Calculated properties

compound	symmetry	case	functional	result
PdSrCl<sub>6</sub>	R-3m	-	r2SCAN+rVV10	modulus of elasticity in shear 8.2 GPa; elastic modulus 22.1 GPa; Poisson's ratio ν 0.34; ρ<sub>calc</sub> 3.42 g/cm³; B 15.5 GPa; Ranganathan–Ostoja-Starzewski anisotropy index 35
Bi2NiF8	C2/m	-	r2SCAN+U+rVV10	stiffness coefficient c<sub>46</sub> -2.8 GPa
SrZrF<sub>6</sub> (strontium hexafluorozirconate)	Cmme	fluorine vacancy defect (Vac<sub>F</sub>), Wyckoff position 16o (0.19, 0.13, 0.74)	r2SCAN with HSE06 band edges	no. of unpaired electrons for defect charge +1 0.00; no. of unpaired electrons for defect charge 0 1; no. of unpaired electrons for defect charge -1 0.00
ordered ZnSn<sub>0.5</sub>Si<sub>0.5</sub>N<sub>2</sub>	I-4	hole carriers	r2SCAN + SOC	maximum PF/τ at 300 K 40 ×10¹⁰ W/(m K² s); maximum PF/τ at 600 K 76 ×10¹⁰ W/(m K² s); maximum PF/τ at 900 K 88 ×10¹⁰ W/(m K² s)
Ta5Ge3	I4/mcm	(112) surface, ending in Ge over 2 Ta and, on the other side, ending in Ta2Ge4 over Ge	DFT-r2SCAN	mean surface excess energy per unit area 1.96 J m⁻²; mean direction-averaged surface stress (tensile positive) 3.1 N/m
monoclinic nickel diphosphide	-	-	PET-OMAD-S (machine-learned potential)	elastic Debye temperature θ<sub>D</sub> 509.2 K
C<sub>13</sub>H<sub>3</sub>BBr<sub>6</sub>F<sub>2</sub>N<sub>2</sub>S	P-1	-	r2SCAN+rVV10	E<sub>form</sub> -0.17 eV/atom
CrMn<sub>3</sub>S<sub>6</sub>	R-3	(0001)-oriented surface, terminated by half a layer of Cr over 3 S	DFT-r2SCAN	atom-projected moment m of the Cr atoms closest to the surface 3.13 μB; atom-projected moment m of the Mn atoms closest to the surface 3.48 μB